DFT results

Q: What does PBEsol give for CaMg2Al2N4 (space group Cm)?
A: The volume of the unit cell is 215.2 Å³ and the number of formula units Z is 2.